Calculated properties

PbPu(AsO4)2 (C2/m) by r2SCAN meta-GGA -> electron mass (along a) 3.0 m_e, electron mass (along b) 4.0 m_e
lithium niobate-type magnesium titanium trioxide, Mg interstitial (Mg$_\text{i}$), under the most favorable growth conditions for the defect by r2SCAN with HSE06 band edges (remark: further charges may be stable) -> formation energy with Fermi level in mid gap -0.70 eV